DFT results

[r²SCAN] ordered LaNi₂Ga₀.₅Al₀.₅ [P3̄m1]: interband contribution to ε_2 at 0.5 eV = 48, interband contribution to ε_2 at 0.75 eV = 32, interband contribution to ε_2 at 1 eV = 25, interband contribution to ε_2 at 1.25 eV = 21, interband contribution to ε_2 at 1.5 eV = 18, interband contribution to ε_2 at 2 eV = 18